{"compound": "FeTaTe4", "space_group": "C2/m, no. 12", "method": "r2SCAN+rVV10", "nearest neighbours (Fe–Te) [Å]": 2.63, "nearest neighbours (Ta–Te) [Å]": 2.66}
{"compound": "C14H16N10O8S2", "space_group": "P-1, no. 2", "method": "r2SCAN+rVV10", "nearest neighbours (O–S) [Å]": 1.53}
{"compound": "Sc2FeZn3", "space_group": "R-3m", "method": "r2SCAN", "nearest neighbours (Zn–Zn) [Å]": 2.58, "nearest neighbours (Fe–Zn) [Å]": 2.59, "nearest neighbours (Sc–Zn) [Å]": 3.01}
{"compound": "Pd6Cu5Te", "space_group": "Immm, no. 71", "method": "r2SCAN", "nearest neighbours (Pd–Cu) [Å]": 2.54, "nearest neighbours (Pd–Te) [Å]": 2.67}
{"compound": "Ca2AlVO6", "space_group": "C2/m, no. 12", "method": "r2SCAN", "nearest neighbours (V–O) [Å]": 1.87, "nearest neighbours (Al–O) [Å]": 1.89, "nearest neighbours (Ca–O) [Å]": 2.34}
{"compound": "Pd4CuIn3", "space_group": "P4/mmm, no. 123", "method": "r2SCAN", "nearest neighbours (Pd–Cu) [Å]": 2.67, "nearest neighbours (Pd–In) [Å]": 2.76}
{"compound": "Ti5Co4In", "space_group": "P4/mmm, no. 123", "method": "r2SCAN", "nearest neighbours (Ti–Co) [Å]": 2.56, "nearest neighbours (In–In) [Å]": 2.97}
{"compound": "HfRu5Al4", "space_group": "P4/mmm, no. 123", "method": "r2SCAN", "nearest neighbours (Ru–Al) [Å]": 2.60, "nearest neighbours (Hf–Ru) [Å]": 2.72}
{"compound": "LuTaB4", "space_group": "Immm, no. 71", "method": "r2SCAN", "nearest neighbours (B–B) [Å]": 1.79, "nearest neighbours (Lu–B) [Å]": 2.50, "nearest neighbours (Ta–B) [Å]": 2.50}
{"compound": "Ba2RuRhGa6", "space_group": "Immm, no. 71", "method": "r2SCAN", "nearest neighbours (Rh–Ga) [Å]": 2.40, "nearest neighbours (Ru–Ga) [Å]": 2.40, "nearest neighbours (Ba–Ga) [Å]": 3.42}
{"compound": "NbNiZn", "space_group": "P-62m, no. 189", "method": "r2SCAN", "nearest neighbours (Ni–Zn) [Å]": 2.49, "nearest neighbours (Nb–Ni) [Å]": 2.65}
{"compound": "Ba2Sr6Ca", "space_group": "C2/m, no. 12", "method": "r2SCAN", "nearest neighbours (Sr–Ca) [Å]": 4.07, "nearest neighbours (Sr–Sr) [Å]": 4.07, "nearest neighbours (Ba–Ca) [Å]": 4.10}
{"compound": "ZnGaAl3", "space_group": "P21/m, no. 11", "method": "r2SCAN", "nearest neighbours (Zn–Al) [Å]": 2.64, "nearest neighbours (Al–Al) [Å]": 2.76, "nearest neighbours (Zn–Ga) [Å]": 2.77}
{"compound": "Li4CuH5", "space_group": "R-3m, no. 166", "method": "r2SCAN", "nearest neighbours (Cu–H) [Å]": 1.91, "nearest neighbours (Li–H) [Å]": 1.98}
{"compound": "BaIr2Al5", "space_group": "Immm, no. 71", "method": "r2SCAN", "nearest neighbours (Ir–Al) [Å]": 2.34, "nearest neighbours (Ba–Al) [Å]": 3.62}
{"compound": "NaMn3Br8", "space_group": "C2/m, no. 12", "method": "r2SCAN+U+rVV10", "nearest neighbours (Mn–Br) [Å]": 2.56, "nearest neighbours (Na–Br) [Å]": 2.81}